Calculations on hexagonal LaB7C in P-6m2 with optPBE-vdW yield a volume of the conventional unit cell (9 atoms) of 132.7 Å³.

Calculations on rhombohedral Ca2VCl6 in R-3 with PBE yield a volume of the conventional unit cell (hexagonal axes, Z = 3) of 808.9 Å³ and a volume per atom of 29.96 Å³.

With r²SCAN, we obtain for orthorhombic LiMnP in Pbam a volume of the conventional unit cell of 392.2 Å³ and a number of formula units Z of 8.

Calculations on monoclinic GeNb2O7 in P21/c with r²SCAN+rVV10 yield a volume of the conventional unit cell (40 atoms) of 433.6 Å³.

With SevenNet-l3i5 (machine-learned potential), we obtain for trigonal Ru5Rh in P-3m1 a volume of the conventional unit cell of 167.7 Å³ and a number of formula units Z of 2.

Calculations on ZnAuF3 in Pmma with r²SCAN yield a volume of the conventional unit cell of 148.1 Å³ and a number of atoms in the cell of 10.

Calculations on cubic silicon (Si) in I-43m with optB86b-vdW yield a volume of the conventional unit cell (46 atoms) of 1024 Å³.

Calculations on Cu3Au-type Ag3Au with PET-OMAD-S (machine-learned potential) yield a volume of the conventional unit cell (4 atoms) of 66.59 Å³.

With r²SCAN, we obtain for orthorhombic Au3BiO6 in Cmmm a volume of the conventional unit cell (Z = 2) of 277.8 Å³.

With BEEF-vdW, we obtain for tetragonal YPt3P in I4mm a volume of the conventional unit cell of 178.4 Å³ and a number of formula units Z of 2.

Calculations on orthorhombic Zr2NbCN2 in Imm2 with PET-MAD-S 1.6 (machine-learned potential) yield a volume of the conventional unit cell of 143.7 Å³ and a number of formula units Z of 2.

Calculations on FeTl3 in P42/mnm with r²SCAN yield a volume of the conventional unit cell (Z = 4) of 400.2 Å³.

Calculations on cubic Ba2ZrTiO6 in Fm-3m with r²SCAN yield a volume of the conventional unit cell of 550.5 Å³, a number of formula units Z of 4 and a volume per atom of 13.76 Å³.

With r²SCAN, we obtain for tetragonal SrAg2Al2 in I4/mmm a volume of the conventional unit cell (10 atoms) of 221.2 Å³.

Calculations on Cu2Tl2STe3 in C2 with MACE-MPA-0 (machine-learned potential) yield a volume of the conventional unit cell (16 atoms) of 475.9 Å³.

Calculations on tetragonal NdCd6 in P4/mmm with r²SCAN yield a volume of the conventional unit cell (7 atoms) of 172.3 Å³ and a volume per atom of 24.62 Å³.

With r²SCAN, we obtain for C54 titanium digermanide a volume of the conventional unit cell (Z = 8) of 380.0 Å³ and a volume per atom of 15.83 Å³.

With r²SCAN, we obtain for tetragonal Ti4ZnAl11 in P4mm a volume of the conventional unit cell of 247.8 Å³ and a number of atoms in the cell of 16.

Calculations on cubic potassium hexafluoronickelate(IV) (K2NiF6) in Fm-3m with MS2 yield a volume of the conventional unit cell (Z = 4) of 526.7 Å³.

Calculations on triclinic Ta4As5P3 in P1 with HISS yield a volume of the conventional unit cell of 202.2 Å³ and a number of formula units Z of 1.

With PBEsol, we obtain for trigonal Si3Sn in P3m1 a volume of the conventional unit cell of 93.05 Å³, a number of formula units Z of 1 and a volume per atom of 23.26 Å³.

With r²SCAN, we obtain for rhombohedral Zn2ZrO4 in R-3 a volume of the conventional unit cell (hexagonal axes, Z = 18) of 1693 Å³.

Calculations on monoclinic Fe2Ni in C2/m with SevenNet-l3i5 (machine-learned potential) yield a volume of the conventional unit cell of 70.40 Å³ and a number of atoms in the cell of 6.

Calculations on tetragonal Ga2Se2Te in I41md with BLYP yield a volume of the conventional unit cell of 666.4 Å³ and a number of atoms in the cell of 20.

With r²SCAN, we obtain for hexagonal yttrium indium oxide in P63cm a volume of the conventional unit cell of 420.3 Å³ and a number of formula units Z of 6.

Calculations on tetragonal InAl2As3 in I-4m2 with PBEsol yield a volume of the conventional unit cell (12 atoms) of 294.3 Å³.

Calculations on monoclinic Pb4ZnTe5 in C2/m with GFN1-xTB (tight binding) yield a volume of the conventional unit cell of 581.8 Å³ and a number of atoms in the cell of 20.

With PBEsol, we obtain for Ba2PrCu3O7 in Pmmm a volume of the conventional unit cell (Z = 1) of 172.3 Å³.

Calculations on tetragonal TlSb2O4Br in P4/mmm with HSE06 yield a volume of the conventional unit cell (8 atoms) of 129.7 Å³.

With r²SCAN+rVV10, we obtain for monoclinic KCu2IBrCl in P21/m a volume of the conventional unit cell (12 atoms) of 308.6 Å³.

Calculations on tetragonal TiTaCSi in P4/mmm with MACE-MPA-0 (machine-learned potential) yield a volume of the conventional unit cell (4 atoms) of 54.48 Å³.

Calculations on BaMgS2 in Pnma with HSE06 yield a volume of the conventional unit cell (16 atoms) of 420.5 Å³.